Simulation summary

According to PBEsol, triclinic Cs₂NaLi₂Br₅ [#1] (-3% strain applied along the [100] axis) has a distance from Cs to its farthest first-shell neighbor of 3.653 angstrom and an avg. transverse strain εT of 0.996 %.